Computed values

* BiSrAsO6 (space group P312): BLYP cell volume V (Z = 1) 138.6 Å³, volume per atom 15.40 Å³
* SrAu2F12 (space group P-4m2): PET-MAD-S 1.6+D3(BJ) (machine-learned potential) unit cell volume 241.4 Å³, number of atoms in the cell 15